Formula	Space group	Functional	Result
Bi2CoSnO6	P21/c	HSE06+D3	conventional cell volume (20 atoms) 248.6 Å³
ScNiBC	P4/nmm	r²SCAN+rVV10	conventional cell volume 84.40 Å³; number of formula units Z 2
BaPd3Si5	C2/m, No. 12	DFT (r2SCAN)	conventional cell volume 696.2 Å³; number of formula units Z 4; volume per atom 19.34 Å³
Hf2Ru6B	Fm-3m	HSE12	conventional cell volume 503.6 Å³; number of formula units Z 4
AgAuCa	Pnma, No. 62	DFT (r2SCAN)	conventional cell volume (12 atoms) 268.6 Å³; volume per atom 22.38 Å³
Li	Im-3m, No. 229	DFT (PBE)	conventional cell volume 40.64 Å³; number of atoms in the cell 2; volume per atom 20.32 Å³
Bi2Br2MoO5	Amm2, No. 38	optB86b-vdW	conventional cell volume (20 atoms) 400.4 Å³
Ni6SbTi	P4/mmm, No. 123	DFT (PBEsol)	conventional cell volume 94.82 Å³; number of atoms in the cell 8
Ag6ThBr12	R-3	r²SCAN+rVV10	conventional cell volume (hexagonal axes, 57 atoms) 1642 Å³
Al2N4SiZn	I-4, No. 82	DFT (r2SCAN)	conventional cell volume 165.0 Å³; number of atoms in the cell 16
C15 Co2Ta	Fd-3m, No. 227	OFR2	conventional cell volume 293.0 Å³; number of atoms in the cell 24
Br3Cl3Cs2Sn2	P-4m2, No. 115	MACE-MPA-0 (machine-learned potential)	conventional cell volume 381.7 Å³; number of formula units Z 1
Al3As2InN2	P3m1, No. 156	HSE12s	conventional cell volume 138.7 Å³; number of atoms in the cell 8; volume per atom 17.34 Å³
HfO3Sr	Pnma, No. 62	AM05	conventional cell volume 271.0 Å³; number of formula units Z 4; volume per atom 13.55 Å³
WMoC2	P-6m2	DFT (r2SCAN)	conventional cell volume 41.52 Å³; number of formula units Z 1
BiGe2SbTe5	Cm, No. 8	DFT (PBEsol)	conventional cell volume (18 atoms) 551.8 Å³
AlFe3V2	P4/mmm, No. 123	PET-OMat-S (machine-learned potential)	conventional cell volume (Z = 1) 70.62 Å³
Ta2MoAl8Ni	P3m1	DFT (PBEsol)	conventional cell volume 178.2 Å³; number of formula units Z 1
Al4CdO8Zn	F-43m, No. 216	SevenNet-l3i5 (machine-learned potential)	conventional cell volume 578.7 Å³; number of atoms in the cell 56; volume per atom 10.33 Å³
Pb7Si	P3m1, No. 156	DFT (PBEsol)	conventional cell volume (Z = 1) 304.3 Å³
AmCe4O9	Imm2, No. 44	r²SCAN+U	conventional cell volume 412.4 Å³; number of atoms in the cell 28
MgNb2O5	Cmcm	r²SCAN+rVV10	conventional cell volume 446.6 Å³; number of atoms in the cell 32
Al3As2N	P3m1, No. 156	PET-OMat-S (machine-learned potential)	conventional cell volume (6 atoms) 112.6 Å³; volume per atom 18.77 Å³
BaLa2O5Pd	P4/mbm, No. 127	DFT (PBEsol)	conventional cell volume (Z = 2) 275.5 Å³